Simulation summary

At the HISS+SOC level, TiRuAl4 (Cmmm) shows a unit cell volume of 216.3 Å³ and a number of formula units Z of 2. According to r²SCAN+U, KBaFeO3 (Cmce) has a volume of the conventional unit cell of 860.2 Å³ and a number of formula units Z of 8. According to MACE-MPA-0 (machine-learned potential), BiSb3S6 (P21/m) has a volume of the conventional unit cell of 527.6 Å³ and a number of formula units Z of 2. At the r2SCAN level, NbPt8 (I4/mmm) shows a unit cell volume (18 atoms) of 277.6 Å³.